r2SCAN meta-GGA predicts that AlGaSc2 (space group P4/mmm, No. 123) has a Re εr at 633 nm wavelength of -0.97 and an imaginary part of the relative permittivity at 633 nm of 29.
r2SCAN meta-GGA predicts that GaCa2Si (space group P2_1/m, No. 11) has a Re εr at 633 nm wavelength of 7.6 and an imaginary part of the relative permittivity at 633 nm of 17.
r2SCAN meta-GGA predicts that IrCo2Fe (space group Fm-3m, No. 225) has a Re εr at 633 nm wavelength of -2.0 and an imaginary part of the relative permittivity at 633 nm of 24.
r2SCAN meta-GGA predicts that Nb2TiC2 (space group C2/c, No. 15) has a Re εr at 633 nm wavelength of 0.73 and an imaginary part of the relative permittivity at 633 nm of 21.